Calculated properties

With r2SCAN, we obtain for a (11-20) slab of KAs4O6(N3) (space group P6/mmm, #191) (half a plane of O termination above KAs4O2N3) an E_CBM − E_SS (lowest unoccupied surface state) of 0.24 eV and a half the trace of the surface stress tensor (tensile positive) of -0.5 N/m.
With r2SCAN+U, we obtain for a (01-12) slab of Sr4NiO6 (space group R-3c, #167) (half a plane of Sr termination above O) an E_CBM − E_SS (lowest unoccupied surface state) of 0.27 eV and a half the trace of the surface stress tensor (tensile positive) of 1.2 N/m.
Calculations on a (010) slab of Au2O3 (space group Fdd2, #43) (O termination above Au) with r2SCAN yield an E_CBM − E_SS (lowest unoccupied surface state) of 0.77 eV and a half the trace of the surface stress tensor (tensile positive) of 0.5 N/m.
Calculations on a (100) slab of MgGa2TeO6 (space group C2/c, #15) (Ga termination above O) with r2SCAN yield an E_CBM − E_SS (lowest unoccupied surface state) of 0.41 eV and a half the trace of the surface stress tensor (tensile positive) of -0.4 N/m.
With r2SCAN, we obtain for a (110) slab of Al2GeSe (space group I-42d, #122) (Al2GeSe termination above Al2GeSe) an E_CBM − E_SS (lowest unoccupied surface state) of 0.46 eV and a half the trace of the surface stress tensor (tensile positive) of 0.7 N/m.
Calculations on a (100) slab of Cu3VSe4 (space group P-43m, #215) (half a plane of Cu termination above 2 Se) with r2SCAN yield an E_CBM − E_SS (lowest unoccupied surface state) of 0.19 eV and a half the trace of the surface stress tensor (tensile positive) of 0.1 N/m.
With r2SCAN, we obtain for a (001) slab of SrSi(AsO4)2 (space group C2/m, #12) (half a plane of Sr termination above O) an E_CBM − E_SS (lowest unoccupied surface state) of 0.34 eV and a half the trace of the surface stress tensor (tensile positive) of -0.2 N/m.
Calculations on a (01-11) slab of Cu2InGaO4 (space group P-3m1, #164) (half a plane of Ga termination above O) with r2SCAN yield an E_CBM − E_SS (lowest unoccupied surface state) of 0.30 eV and a half the trace of the surface stress tensor (tensile positive) of 0.0 N/m.
Calculations on a (0001) slab of Ba3Al3P5 (space group R-3c, #167) (3 Ba termination above 3 P) with r2SCAN+rVV10 yield an E_CBM − E_SS (lowest unoccupied surface state) of 0.11 eV and a half the trace of the surface stress tensor (tensile positive) of 0.8 N/m.
Calculations on a (10-1) slab of BiIn3S6 (space group P21/m, #11) (S termination above In and S) with r2SCAN+rVV10 yield an E_CBM − E_SS (lowest unoccupied surface state) of 0.36 eV and a half the trace of the surface stress tensor (tensile positive) of 0.6 N/m.